First-principles data

Compound  Symmetry  System  Theory  Remark  Result
ordered In₀.₇₅Al₀.₂₅P  P4̄3m  -  phonons at Γ and the response to a field (r2SCAN+rVV10)  -  static permittivity, as AMSET was given it 11.6; polar phonon's effective energy 43 meV
ScTaF₈  P2₁  -  r2SCAN+rVV10  -  energy of formation -3.80 eV per atom
Hf₂Fe₃Ru  P6₃/mmc  -  DFT-r2SCAN  -  sizes of spin moments (with spin-orbit coupling, Hf) 0.44 μB; sizes of spin moments (with spin-orbit coupling, Fe) 2.53 μB; sizes of spin moments (with spin-orbit coupling, Ru) 0.48 μB; net spin moment (with spin-orbit coupling) 6.15 μB per formula unit
tetragonal SrTiO₃  I4/mcm  substitutional nickel impurity at the titanium site (Ni_Ti)  r2SCAN with HSE06 band edges  further charges may be stable; By its imaginary polar vibration the perfect crystal would distort at 0 K, and these numbers are for the undistorted form  zero phonon line (electron capture at charge 0) 1.90 eV; relaxation energy (electron capture at charge 0) 0.94 eV; mean phonon energy (electron capture at charge 0) 78 meV; lower bound on the Huang Rhys factor (electron capture at charge 0) 12.1; emission peak if radiative (electron capture at charge 0) 0.96 eV